Within HISS+SOC, Ta3Nb4 (I4/mmm) is found to have a unit-cell volume of 251.6 Å³ and a number of atoms in the cell of 14.

Fe$_2$BC$_3$ (Fmm2) was studied in r2SCAN (remark: doubtful), where its cell volume (Z = 8) equals 383.9 Å³.